Within r2SCAN+U, monoclinic RbCuCoO2 in P2_1 is found to have an E_f of -1.12 eV per atom. Within hybrid DFT (HSE06), monoclinic MnSnS4 in P2/m is found to have a net spin moment of 0.50 Bohr magnetons per atom. Within DFT (r2SCAN), cubic Cr3Al in Fm-3m is found to have an E_f of -0.11 eV per atom. Within hybrid DFT (HSE06), orthorhombic CuPtO2 in Pmna (temperature: 300) is found to have a four-phonon scattering fraction for heat-carrying phonons at 300 K (BTE, HSE06) of 10.9 %, a Λ at κ_cum/κL = 0.5 (HSE06 phonon BTE, 300 K) of 237.6 nm and a relative increase in HSE06 κph at T = 300 K with all elements monoisotopic of 2.6 %.